Computed values

Within DFT (PBEsol), trigonal Zn₂MgSrGe₂ [P-3m1, No. 164] is found to have a conventional cell volume of 121.0 Å³ and a number of formula units Z of 1. Within DFT (r2SCAN), orthorhombic SiNCl [Pca2₁, No. 29] is found to have a conventional cell volume of 217.0 Å³ and a number of atoms in the cell of 12. Within DFT (PBEsol), hexagonal BiHgCa [P-62m, No. 189] is found to have a conventional cell volume (9 atoms) of 259.8 Å³ and a volume per atom of 28.87 Å³. Within hybrid DFT (HSE06), monoclinic FeNbTa₄ [C2/m, No. 12] is found to have a volume of the conventional unit cell of 205.7 Å³ and a number of atoms in the cell of 12. monoclinic MoPtSe₄ [P2/m, No. 10] was studied in rev-vdW-DF2, where its unit cell volume (6 atoms) equals 127.2 Å³. KNaH2Te2 [Pm] was studied in WC, where its unit cell volume equals 156.7 Å³ and its number of formula units Z equals 1. Within DFT (PBEsol), ZrSiC2 [P3m1] is found to have a unit-cell volume of 52.71 Å³ and a number of atoms in the cell of 4. Within DFT (r2SCAN), orthorhombic CdMgSi [Pnma, No. 62] is found to have a unit cell volume of 238.9 Å³ and a number of atoms in the cell of 12. Within OFR2, cubic ZnPdZrMg [F-43m, No. 216] is found to have a unit cell volume (16 atoms) of 271.5 Å³. orthorhombic AlAuO₂ [Pna2₁, No. 33] was studied in optPBE-vdW, where its conventional cell volume (16 atoms) equals 227.7 Å³. orthorhombic C₅H₆IN₃O₂ [P2₁2₁2₁, No. 19] was studied in HSE06+D3(BJ), where its cell volume V (68 atoms) equals 829.0 Å³. PbSnSSe [R3m] was studied in PET-OMAD-S (machine-learned potential), where its unit cell volume (hexagonal axes) equals 311.8 Å³ and its number of atoms in the cell equals 12. tetragonal beryllium molybdate (BeMoO₄) [I-4, No. 82] was studied in DFT (r2SCAN), where its unit cell volume (12 atoms) equals 228.4 Å³ and its volume per atom equals 19.03 Å³. monoclinic Au₂Ag₅Pd₅ [C2/m, No. 12] was studied in DFT (r2SCAN), where its unit cell volume equals 389.8 Å³, its number of atoms in the cell equals 24 and its volume per atom equals 16.24 Å³. orthorhombic Bi₂LaSr₃ [Immm, No. 71] was studied in DFT (r2SCAN), where its volume of the conventional unit cell equals 460.5 Å³, its number of formula units Z equals 2 and its volume per atom equals 38.37 Å³. monoclinic Ru₄U₂Y₃ [C2/m, No. 12] was studied in DFT (r2SCAN), where its unit cell volume (Z = 2) equals 355.3 Å³. Within DFT (PBE), La2HfZrO7 [Imma] is found to have a unit cell volume (Z = 4) of 637.7 Å³ and a volume per atom of 14.49 Å³. monoclinic CdAu₂SiSeTe₃ [Cm, No. 8] was studied in DFT (PBEsol), where its unit cell volume equals 457.8 Å³ and its number of formula units Z equals 2. orthorhombic AgCd₃ [Cmmm, No. 65] was studied in HSE12s, where its unit cell volume equals 164.5 Å³ and its number of formula units Z equals 2. Within hybrid DFT (HSE06), chalcopyrite-type BeSiP₂ is found to have a unit cell volume of 265.3 Å³ and a number of atoms in the cell of 16. Within DFT (r2SCAN), monoclinic Cu₂Ge₄Sb₅As [Cm, No. 8] is found to have a volume of the conventional unit cell of 640.2 Å³ and a number of formula units Z of 2. Within DFT (r2SCAN), Ba2O(O2) [P4/nmm] is found to have a unit cell volume of 186.8 Å³, a number of formula units Z of 2 and a volume per atom of 18.68 Å³. Within r2SCAN+rVV10, rhombohedral bismuth trifluoride (BiF₃) [R-3, No. 148] is found to have a volume of the conventional unit cell (hexagonal axes) of 353.8 Å³ and a number of atoms in the cell of 24. Within DFT (r2SCAN), orthorhombic Pd₂MnTe₂ [Ibam, No. 72] is found to have a volume of the unit cell of 414.6 Å³ and a number of atoms in the cell of 20. rhombohedral CsHoS₂ [R-3m, No. 166] was studied in PET-OMat-S+D3(BJ) (machine-learned potential) (remark: not the ground state), where its conventional cell volume (hexagonal axes) equals 336.6 Å³ and its number of formula units Z equals 3. orthorhombic OsMg₂Li₃O₆ [Fddd, No. 70] was studied in DFT (r2SCAN), where its unit cell volume equals 865.9 Å³, its number of formula units Z equals 8 and its volume per atom equals 9.020 Å³. tetragonal Pt₃NiSr₂SiGe₃ [P-4m2, No. 115] was studied in DFT (PBEsol), where its volume of the unit cell (10 atoms) equals 185.1 Å³. Within DFT (r2SCAN), Zn3Ga2Se6 [R3] is found to have a unit cell volume (hexagonal axes) of 790.4 Å³, a number of formula units Z of 3 and a volume per atom of 23.95 Å³. Within r2SCAN+D3(BJ), rhombohedral BiAgPCl [R3m, No. 160] is found to have a volume of the conventional unit cell (hexagonal axes, Z = 3) of 280.2 Å³. Within DFT (PBEsol), cubic NbHf₃O₈ [Pm-3m, No. 221] is found to have a volume of the unit cell (12 atoms) of 126.7 Å³. Within DFT (r2SCAN), monoclinic Mo₂TaHfZr₄C₈ [C2/m, No. 12] is found to have a unit cell volume of 382.0 Å³ and a number of formula units Z of 2. orthorhombic Cu₅Au₆ [Immm, No. 71] was studied in DFT (PBEsol), where its conventional cell volume (22 atoms) equals 328.9 Å³.